First-principles data

Compound  Space group  Method  r2SCAN electronic dielectric constant
Zn5SeS4  I-4  DFT-r2SCAN  5.62
LiPaUO6  P3_112  DFT-r2SCAN  6.11